DFT results

* Be4NiHf (P-6m2): Ziman's formula (on r2SCAN's electron-phonon coupling, with PBEsol's spin-orbit correction) r2SCAN phonon-limited temperature coefficient of resistivity α at 300 K with any correction for spin-orbit coupling 0.430 % per K
* W2N (P63/mmc): Ziman's formula (on r2SCAN's electron-phonon coupling, with PBEsol's spin-orbit correction) r2SCAN phonon-limited temperature coefficient of resistivity α at 300 K with any correction for spin-orbit coupling 0.392 % per K